Calculated properties

Cs<sub>3</sub>Ge<sub>2</sub>I<sub>4</sub>Cl<sub>3</sub> (Imm2, no. 44); r2SCAN+rVV10; EFG tensor eigenvalue V<sub>zz</sub> for Ge: -4.58 ×10²¹ V/m²; η<sub>Q</sub>(Ge): 0.62; magnitude of e²qQ/h at the Ge site: 21.7 MHz; max. NQR freq. (Ge): 3.50 MHz
VZrCN (R3m, no. 160); hybrid DFT (HSE06); lowest optical phonon frequency at Γ (imaginary shown as negative): 160.0 cm-1